First-principles data

K2PtS15 (space group Cc, no. 9) was studied in r2SCAN+rVV10, where its nearest neighbours (S–S) equals 2.02 Å, its nearest neighbours (Pt–S) equals 2.40 Å and its nearest neighbours (K–S) equals 3.12 Å.
Within r²SCAN, LaPdGa3 (space group I-4m2, no. 119) is found to have a nearest neighbours (Ga–Ga) of 2.52 Å, a nearest neighbours (Pd–Ga) of 2.56 Å and a nearest neighbours (La–Ga) of 3.29 Å.
Within r²SCAN, Ag2FeGeS4 (space group I-4, no. 82) is found to have a nearest neighbours (Ge–S) of 2.24 Å, a nearest neighbours (Fe–S) of 2.31 Å and a nearest neighbours (Ag–S) of 2.54 Å.
iridium trifluoride (space group R-3c, no. 167) was studied in r²SCAN, where its nearest neighbours (Ir–F) equals 2.01 Å.
Within r²SCAN, Nb2Rh5Ga (space group Pbam, no. 55) is found to have a nearest neighbours (Rh–Ga) of 2.57 Å and a nearest neighbours (Nb–Rh) of 2.67 Å.
Tl2AgYCl6 (space group P21/c) was studied in r2SCAN+rVV10, where its nearest neighbours (Y–Cl) equals 2.63 Å, its nearest neighbours (Ag–Cl) equals 2.71 Å and its nearest neighbours (Tl–Cl) equals 3.17 Å.
KAtBr4 (space group I4/mcm, no. 140) was studied in r2SCAN+rVV10, where its nearest neighbours (At–Br) equals 2.75 Å and its nearest neighbours (K–Br) equals 3.32 Å.
Within r²SCAN, Ba2NiCuIn6 (space group R-3m, no. 166) is found to have a nearest neighbours (Ni–In) of 2.55 Å, a nearest neighbours (Cu–In) of 2.71 Å and a nearest neighbours (Ba–In) of 3.67 Å.